With r²SCAN, we obtain for scandium(III) selenite (Sc₂(SeO₃)₃) (P6₃/m) a heat capacity Cv at 50 K of 55 J/(mol K), a heat capacity Cv at 100 K of 122 J/(mol K), a heat capacity Cv at 200 K of 214 J/(mol K), a heat capacity Cv at 298 K of 263 J/(mol K), a heat capacity Cv at 600 K of 321 J/(mol K) and a heat capacity Cv at 1000 K of 337 J/(mol K).